Q: What does PBEsol give for trigonal HgCdSe<sub>2</sub> [P3m1]?
A: The volume is 28.7 Å³/atom.

Q: What does r2SCAN+U give for cubic Cr<sub>4</sub>CoMgO<sub>8</sub> [F-43m]?
A: The largest atomic moment is 2.48 μB, the magnetisation is 0.24 T and the lead of parallel spins over the best other order is -36 meV per magnetic atom.

Task: estimate the PET-OMat-S (machine-learned potential) result for ScGa2AlN4 [P-42m].
Answer: bulk modulus 160 GPa

Q: What does PBE give for monoclinic Fe<sub>2</sub>NaRbO<sub>4</sub> [Pc]?
A: The volume is 16.6 Å³/atom.